formula  symmetry  functional  remark  energy of mixing from PbO and PbS in the Pbcm structure [meV/atom]
Pb4S3O  Pm  rVV10  doubtful: the cell and its end members may not have kept one structure  98.65